Simulation summary

NiBr2 (R-3m) | r²SCAN+U+rVV10 | phonon contribution to the Helmholtz free energy (T = 50 K): 25 meV/atom | phonon contribution to the Helmholtz free energy (T = 100 K): 21 meV/atom | phonon contribution to the Helmholtz free energy (T = 200 K): -1 meV/atom | phonon contribution to the Helmholtz free energy (T = 298 K): -35 meV/atom | phonon contribution to the Helmholtz free energy (T = 600 K): -181 meV/atom | phonon contribution to the Helmholtz free energy (T = 1000 K): -434 meV/atom